Calculated properties

* rhombohedral LuGaAl2S6 in R3m, #160: PBEsol C13 11.11 GPa, C33 31.92 GPa, C44 8.86 GPa, ν_VRH 0.256, polycrystalline longitudinal elastic wave velocity vl 3.970 km/s, speed of sound (shear waves, polycrystal) 2.273 km/s